Simulation summary

According to r²SCAN+U, Fe<sub>2</sub>V<sub>2</sub>O<sub>7</sub> (space group C2/m, monoclinic) has an energy separation to the next valence band of the same spin of 0.29 eV.
At the r²SCAN+rVV10 level, Cs<sub>2</sub>RuBr<sub>5</sub>Cl (space group I4mm, tetragonal) shows an energy separation to the next valence band of the same spin of 0.50 eV.
At the r²SCAN+U level, Ba<sub>4</sub>CaCu<sub>2</sub>V<sub>4</sub>F<sub>28</sub> (space group C2, monoclinic) shows an energy separation to the next valence band of the same spin of 0.01 eV and a separation of the valence-band edges of the two spin channels of 1.48 eV.
At the r²SCAN+U level, BaFeSi<sub>4</sub>O<sub>10</sub> (space group P4/ncc, tetragonal) shows an energy separation to the next valence band of the same spin of 0.00 eV and a separation of the valence-band edges of the two spin channels of 0.28 eV.
According to r²SCAN+U, CuCrF5 (space group C2/m) has an energy separation to the next valence band of the same spin of 0.03 eV.
At the r²SCAN+U level, Ni<sub>7</sub>UO<sub>2</sub>(BO<sub>4</sub>)<sub>2</sub>(BO<sub>3</sub>)<sub>2</sub> (space group Pnnm, orthorhombic) shows an energy separation to the next valence band of the same spin of 0.01 eV.
At the r²SCAN level, PuAcLi2F8 (space group No. 82) shows an energy separation to the next valence band of the same spin of 0.32 eV.
At the r²SCAN+U level, Li<sub>4</sub>MnCl<sub>6</sub>F (space group I-4m2, tetragonal) shows an energy separation to the next valence band of the same spin of 0.50 eV and a separation of the valence-band edges of the two spin channels of 0.54 eV.